K4ZrO4 (space group P-1) | r²SCAN | mean Bader charge (K): 0.82 e | mean Bader charge (Zr): 2.39 e | mean Bader charge (O): -1.42 e
MgCd2Br6 (space group No. 12) | r²SCAN+rVV10 | mean Bader charge (Mg): 1.71 e | mean Bader charge (Cd): 1.08 e | mean Bader charge (Br): -0.65 e